Formula, Symmetry, Method, Result
Gd₃O₂₄Y₁₃, P1, DFT-r2SCAN, calculated density 5.54 g/cm3; energy relative to the most stable decomposition products 1 meV atom⁻¹; cohesive energy of the solid 7.19 eV per atom
CrO₆OsSr₂, C2/m, r2SCAN+U, calculated density 6.94 g/cm3; energy relative to the most stable decomposition products 21 meV atom⁻¹